DFT results

1. Pt<sub>2</sub>Al<sub>3</sub> (P-3m1, no. 164): r2SCAN lowest optical phonon frequency at Γ (imaginary shown as negative) 113.2 cm-1, direction-averaged CLTE at room temperature 8.780 ppm/°C, Gruneisen gamma at room temperature 1.901, Cp (300 K) 114.95 J/(mol K), entropy at 298.15 K 146.30 J/(mol K)
2. 3R-LiTiS<sub>2</sub>: r2SCAN E above hull 7 meV/atom, cohesion energy 4.67 eV per atom, total density of states (TDOS) at E<sub>F</sub> 0.24 per eV per atom, unenhanced Sommerfeld coefficient γ 2.24 mJ/(mol K²), crystal density 3.04 g/cm3
3. Ca<sub>2</sub>Au<sub>7</sub>In (P-4m2, no. 115): r2SCAN E above hull 52 meV/atom, cohesion energy 3.57 eV per atom, total density of states (TDOS) at E<sub>F</sub> 0.31 per eV per atom, unenhanced Sommerfeld coefficient γ 7.2 mJ/(mol K²), crystal density 12.06 g/cm3, formation energy E<sub>f</sub> calculated with spin–orbit coupling (SOC) -0.517 eV per atom
4. La<sub>2</sub>AgZn<sub>4</sub>In<sub>3</sub> (P-4m2, no. 115): r2SCAN E above hull 33 meV/atom, cohesion energy 2.81 eV per atom, total density of states (TDOS) at E<sub>F</sub> 0.38 per eV per atom, unenhanced Sommerfeld coefficient γ 8.9 mJ/(mol K²), crystal density 7.36 g/cm3
5. Nb<sub>3</sub>GaC (Cmcm, no. 63): PBEsol+DMFT electronic heat capacity coefficient 6.420 mJ/(mol K²)
6. a-Hf<sub>28.6</sub>Ba<sub>7.1</sub>O<sub>64.3</sub>: r²SCAN+rVV10 (remark: a learned potential made the glass) vibrational contribution to the entropy at room temperature 2.68 k_B per atom, zero-point vibrational energy 63.1 meV/atom
7. NbMn<sub>3</sub>Pt<sub>12</sub> (P4/mmm, no. 123): r2SCAN E above hull 4 meV/atom, cohesion energy 5.85 eV per atom, total density of states (TDOS) at E<sub>F</sub> 0.64 per eV per atom, unenhanced Sommerfeld coefficient γ 24.0 mJ/(mol K²), crystal density 17.8 g/cm3, formation energy E<sub>f</sub> calculated with spin–orbit coupling (SOC) -0.557 eV per atom
8. YCrO4 (I41/amd): r2SCAN E above hull 0.0 meV/atom, cohesion energy 6.00 eV per atom, total density of states (TDOS) at E<sub>F</sub> 0.52 per eV per atom, unenhanced Sommerfeld coefficient γ 7.44 mJ/(mol K²), crystal density 4.31 g/cm3